DFT results

Calculations on CaC2-type LuC2 [I4/mmm] with r2SCAN yield an average volume per atom of 12.7 Å3/atom.